Calculations on an Ag substitutional on Sc (AgSc) in wolframite-type ScTaO4 [P2/c] (on 1 of 4 sublattice sites) with vdW-DF-C09 yield a cell spin magnetic moment of 1.978 μ_B and a maximum local spin moment of 0.710 μ_B.

With rVV10+SOC, we obtain for Ti2PtS2Se4 [P3m1] (constrained to the Sn2PtS2Se4 lattice) a D(E) averaged from about 0.2 eV below to about 0.2 eV above E_F of 0.523 states/eV per atom.